First-principles data

[PBEsol] plutonium oxybromide (P4/nmm): unit cell volume = 120.0 Å³, number of atoms in the cell = 6
[r2SCAN] KAgO₂ (C2/c): unit cell volume = 314.5 Å³, number of atoms in the cell = 16
[PBE] hafnium disilicide (Fddd): unit cell volume = 390.7 Å³, number of atoms in the cell = 24
[LDA] BiSbS₃ (Cc): unit cell volume (20 atoms) = 470.6 Å³
[PBEsol] CuAgCl₂ (P-4m2): unit cell volume = 86.33 Å³, number of formula units Z = 1, volume per atom = 21.58 Å³
[PBE] Pb2ZrTiO6 (Pmm2): unit cell volume = 143.4 Å³, number of atoms in the cell = 10
[vdW-DF-C09] LuYIn₄Ga₂ (Pmm2): unit cell volume (8 atoms) = 176.3 Å³, volume per atom = 22.04 Å³
[r2SCAN] Ge4RuP4 (P1): unit cell volume = 163.1 Å³, number of atoms in the cell = 9
[PBE] SnCSi₆ (P-42m): unit cell volume (Z = 1) = 152.1 Å³, volume per atom = 19.01 Å³
[PBEsol] Ta5Pt3Si8 (Pm): unit cell volume (16 atoms) = 238.6 Å³
[vdW-DF3-opt2] Sc₂Ni₄BCSi₂ (Amm2): unit cell volume (20 atoms) = 231.1 Å³, volume per atom = 11.56 Å³
[r2SCAN+rVV10] Ag₃Hg₂Al₃Te₈ (P-4): unit cell volume = 501.1 Å³, number of atoms in the cell = 16